Q: What does r2SCAN meta-GGA give for CuMnFeS4 in #91?
A: The distance to the convex hull is 46 meV atom⁻¹, the E_coh is 3.99 eV per atom, the DOS(E_F) is 0.07 per eV per atom, the bare electronic specific heat coefficient γ is 1.12 mJ/(mol K²) and the ρ is 4.21 g/cc.

Q: What does r2SCAN+rVV10 give for Cs12O3Cl5 in #189?
A: The distance to the convex hull is 32 meV atom⁻¹, the E_coh is 2.91 eV per atom, the DOS(E_F) is 0.10 per eV per atom, the bare electronic specific heat coefficient γ is 4.6 mJ/(mol K²) and the ρ is 4.00 g/cc.

Task: estimate the r2SCAN meta-GGA result for La4Au2N in #139.
Answer: distance to the convex hull 56 meV atom⁻¹, E_coh 4.84 eV per atom, DOS(E_F) 0.79 per eV per atom, bare electronic specific heat coefficient γ 13.02 mJ/(mol K²), ρ 8.30 g/cc and formation energy with SOC -0.956 eV per atom

Task: estimate the r2SCAN meta-GGA result for Sr5PtAg in #11.
Answer: distance to the convex hull 59 meV atom⁻¹, E_coh 2.86 eV per atom, DOS(E_F) 0.71 per eV per atom, bare electronic specific heat coefficient γ 11.76 mJ/(mol K²), ρ 4.39 g/cc and formation energy with SOC -0.340 eV per atom